| Crystal | Space group | Functional | Remark | Energy relative to the Fmm2 ordering [meV per atom] |
|---|---|---|---|---|
| Ag2SbGaTe4 | Aem2 | AM05 | doubtful: it includes the strain energy of another functional's geometry | 27.75 |